| crystal | space group | system | method | remark | formation enthalpy [eV] |
|---|---|---|---|---|---|
| BaSO4 | Pnma | neutral Ba vacancy, Ba-rich | r²SCAN | - | 12.4 |
| IrCu₂Al₄ | Cmmm | neutral Cu on the Al site (12-fold site), pure-element reservoirs, 28-atom supercell | GGA-PBEsol | - | 0.8 |
| TaWMo₃N₅ | P3m1 | neutral Ta on the W site, pure-element reservoirs, 40-atom supercell | OFR2 | doubtful: it includes the strain energy of another functional's geometry | -2.2 |
| HfTeSe | P21/m | neutral Se vacancy, Se-rich | r2SCAN+rVV10 | - | 3.8 |
| GdSF | P4/nmm | neutral Gd vacancy, 24-atom cell, from the pure elements | r²SCAN | - | 10.4 |
| MgIn₂GeO₆ | R3 | neutral vacant O site (site 1 of 2), pure-element reservoirs, 40-atom supercell | HSE06 | doubtful: it includes the strain energy of another functional's geometry | 4.6 |
| Sn2Ge3Se4Te | Cm | neutral Se-on-Sn antisite (next to 4 Se and 2 Te), 30-atom cell, from the pure elements | GGA-PBEsol | - | 1.6 |
| Sr6CaZr(BO3)6 | R-3 | neutral Zr vacancy, Zr-rich | r²SCAN | - | 15.2 |
| GaAlSb₂ | C222 | neutral Sb on the Ga site (site 1 of 2), pure-element reservoirs, 24-atom supercell | r²SCAN | - | 2.1 |
| Mg₇Sc | I4/mmm | neutral Sc on the Mg site (next to 10 Mg and 2 Sc), 72-atom supercell, Mg-rich conditions | PET-MAD-S 1.6 (machine-learned potential) | - | 0.2 |
| ScPdZn | Cmcm | neutral vacant Pd site, Pd-rich conditions | r²SCAN | - | 2.4 |
| Tl₃SCl | C2/m | neutral interstitial Tl, pure-element reservoirs, 30-atom supercell | r2SCAN+SOC | doubtful: it includes the strain energy of another functional's geometry | 1.0 |
| CuGaBr4 | I-4 | neutral Ga-on-Cu antisite, 30-atom cell, from the pure elements | PET-OMat-S (machine-learned potential) | - | -0.2 |
| In₄Sb₃As | P4̄3m | neutral vacant As site, As-rich conditions | r2SCAN+rVV10 | - | 2.9 |
| Ba4Sr5Ir | I4/mmm | neutral Ir interstitial, 30-atom cell, from the pure elements | PET-MAD-S 1.6 (machine-learned potential) | - | -0.6 |
| alpha-MoSi₂ | I4/mmm | neutral vacant Mo site, Mo-rich conditions | r²SCAN | - | 3.9 |